First-principles data

BaFe2(P2O7)F2 (Pmmn) / r2SCAN+U / rms displacement along one axis at 298 K (Ba): 0.096 Å / rms displacement along one axis at 298 K (Fe): 0.087 Å / rms displacement along one axis at 298 K (P): 0.073 Å / rms displacement along one axis at 298 K (O): 0.096 Å / rms displacement along one axis at 298 K (F): 0.115 Å
monoclinic SrCu<sub>2</sub>(TeO<sub>3</sub>)<sub>2</sub>Cl<sub>2</sub> (No. 4) / DFT-r2SCAN / rms displacement along one axis at 298 K (Sr): 0.105 Å / rms displacement along one axis at 298 K (Cu): 0.101 Å / rms displacement along one axis at 298 K (Te): 0.088 Å / rms displacement along one axis at 298 K (Cl): 0.131 Å / rms displacement along one axis at 298 K (O): 0.109 Å
rhombohedral LiRuF<sub>6</sub> (No. 148) / DFT-r2SCAN / rms displacement along one axis at 298 K (Li): 0.143 Å / rms displacement along one axis at 298 K (Ru): 0.105 Å / rms displacement along one axis at 298 K (F): 0.139 Å
rhombohedral ZnMn(CO<sub>3</sub>)<sub>2</sub> (No. 148) / r2SCAN+U / rms displacement along one axis at 298 K (Zn): 0.082 Å / rms displacement along one axis at 298 K (Mn): 0.082 Å / rms displacement along one axis at 298 K (C): 0.075 Å / rms displacement along one axis at 298 K (O): 0.089 Å
monoclinic GaTaO<sub>4</sub> (No. 12) / DFT-r2SCAN / rms displacement along one axis at 298 K (Ga): 0.072 Å / rms displacement along one axis at 298 K (Ta): 0.060 Å / rms displacement along one axis at 298 K (O): 0.086 Å
monoclinic Sr<sub>2</sub>Ni<sub>2</sub>ZrS<sub>5</sub> (No. 12) / DFT-r2SCAN / rms displacement along one axis at 298 K (Sr): 0.106 Å / rms displacement along one axis at 298 K (Ni): 0.098 Å / rms displacement along one axis at 298 K (Zr): 0.091 Å / rms displacement along one axis at 298 K (S): 0.091 Å
cubic Tm<sub>3</sub>PbC (No. 221) / DFT-r2SCAN / rms displacement along one axis at 298 K (Tm): 0.079 Å / rms displacement along one axis at 298 K (Pb): 0.083 Å / rms displacement along one axis at 298 K (C): 0.071 Å
triclinic Na<sub>2</sub>Cu<sub>3</sub>Ge<sub>4</sub>O<sub>12</sub> (No. 2) / DFT-r2SCAN / rms displacement along one axis at 298 K (Na): 0.121 Å / rms displacement along one axis at 298 K (Cu): 0.090 Å / rms displacement along one axis at 298 K (Ge): 0.080 Å / rms displacement along one axis at 298 K (O): 0.105 Å
cubic Sr<sub>6</sub>TaO<sub>8</sub> (No. 225) / DFT-r2SCAN / rms displacement along one axis at 298 K (Sr): 0.098 Å / rms displacement along one axis at 298 K (Ta): 0.065 Å / rms displacement along one axis at 298 K (O): 0.093 Å
chalcopyrite AgAlS<sub>2</sub> (No. 122) / DFT-r2SCAN / rms displacement along one axis at 298 K (Ag): 0.165 Å / rms displacement along one axis at 298 K (Al): 0.101 Å / rms displacement along one axis at 298 K (S): 0.111 Å
hexagonal K<sub>2</sub>PbO<sub>3</sub> (No. 193) / DFT-r2SCAN / rms displacement along one axis at 298 K (K): 0.110 Å / rms displacement along one axis at 298 K (Pb): 0.077 Å / rms displacement along one axis at 298 K (O): 0.094 Å
cubic Zn<sub>4</sub>B<sub>6</sub>O<sub>13</sub> (No. 217) / DFT-r2SCAN / rms displacement along one axis at 298 K (Zn): 0.069 Å / rms displacement along one axis at 298 K (B): 0.060 Å / rms displacement along one axis at 298 K (O): 0.066 Å